First-principles data

At the HSE06 level, Mg7CoV8O16 (P-1, no. 2) shows a mass per unit volume of 4.82 g/cc and an energy above the lowest-energy combination of other phases of 44 meV/atom.
At the r²SCAN level, AgSeF6 (P312, no. 149) shows a bulk resistivity times mean free path along the axis where the product is largest of 43.8 ×10⁻¹⁶ Ω m².